Simulation summary

Task: estimate the r2SCAN+rVV10 result for SnHBr3 (#14).
Answer: occupied Br 4p band centre relative to the VBM -2.14 eV

Q: What does r2SCAN+rVV10 give for Tl2H2Te (R-3m)?
A: The occupied Te 5s band centre relative to the VBM is -10.97 eV, the Te 5p PDOS per atom integrated over occupied states is 4.4 and the occupied Te 5p band centre relative to the VBM is -2.29 eV.

Q: What does r2SCAN meta-GGA give for the indium chromium selenide InCr5Se8 (#12)?
A: The occupied Se 4p band centre relative to the VBM is -3.09 eV.

Q: What does r2SCAN+rVV10 give for the lanthanum manganese tin selenide La2MnSnSe5 (#36)?
A: The occupied Sn 5s band centre relative to the VBM is -5.69 eV, the Sn 5p PDOS per atom integrated over occupied states is 1.8, the Se 4p PDOS per atom integrated over occupied states is 4.6 and the occupied Se 4p band centre relative to the VBM is -2.82 eV.

Q: What does r2SCAN+rVV10 give for Pb3SrI2Br6 (#12)?
A: The occupied Br 4p band centre relative to the VBM is -1.84 eV.

Task: estimate the r2SCAN+U+rVV10 result for the potassium thallium iron bromide KTlFeBr5 (#15).
Answer: occupied Fe 3d band centre relative to the VBM -5.78 eV, Br 4p PDOS per atom integrated over occupied states 5.5 and occupied Br 4p band centre relative to the VBM -1.59 eV

Task: estimate the r2SCAN+rVV10 result for LaSeCl (#62).
Answer: occupied Cl 3p band centre relative to the VBM -4.14 eV

Q: What does r2SCAN+rVV10 give for the silver indium telluride AgIn5Te8 (#111)?
A: The occupied Te 5s band centre relative to the VBM is -11.03 eV, the Te 5p PDOS per atom integrated over occupied states is 4.3 and the occupied Te 5p band centre relative to the VBM is -2.48 eV.